Calculated properties

DFT-LDA run on perovskite SrVO3 (remark: doubtful: the k-mesh, or the interpolation on it, may be too coarse) finished: total spin moment per formula unit = 0.32 μB
r2SCAN+rVV10 run on β-strontium bromide finished: total spin moment per formula unit = 0.00 μB
r2SCAN+U run on Bi7Cu16HfO32 [C2] (remark: the magnetic order is undecided) finished: total spin moment per formula unit = 5.00 μB
DFT (PBEsol) run on tetragonal LiZrNi2H6 [P4/mmm, tetragonal] finished: total spin moment per formula unit = 0.00 μB
optPBE-vdW run on orthorhombic Zr8CrFe2Pt [C222, orthorhombic] finished: total spin moment per formula unit = 0.42 μB
r2SCAN+rVV10 run on monoclinic Cu3(TeO3)2I2 [C2/m, monoclinic] finished: total spin moment per formula unit = 0.00 μB
r2SCAN meta-GGA run on orthorhombic Ba2CuO3 [Immm, orthorhombic] finished: total spin moment per formula unit = 0.00 μB
r2SCAN meta-GGA run on Ba2NdTaO6 [Fm-3m] (remark: 4f moments left out) finished: total spin moment per formula unit = 0.00 μB
r2SCAN+rVV10 run on tetragonal Na2PtSi [I4/mmm, tetragonal] (remark: the magnetic order is undecided) finished: total spin moment per formula unit = 0.14 μB
rev-vdW-DF2 run on trigonal ReHfTe4 [P3m1, trigonal] (remark: another spin order may be lower) finished: total spin moment per formula unit = 0.96 μB
r2SCAN meta-GGA run on NdPtSi [I41md] (remark: 4f moments left out) finished: total spin moment per formula unit = 0.00 μB
r2SCAN meta-GGA run on triclinic NaCuFe2S4 [P-1, triclinic] finished: total spin moment per formula unit = 0.00 μB
r2SCAN meta-GGA run on tetragonal Sr2Ho3Ir4Ge10 [P4/mbm, tetragonal] (remark: 4f moments left out) finished: total spin moment per formula unit = 0.00 μB
r2SCAN meta-GGA run on cubic Co4Ti3Mn [Im-3m, cubic] finished: total spin moment per formula unit = 6.71 μB
HSE06 hybrid DFT run on CsPt2S3 [R-3m] finished: total spin moment per formula unit = 0.00 μB
LAK run on defect zinc-blende Si3P4 finished: total spin moment per formula unit = 0.00 μB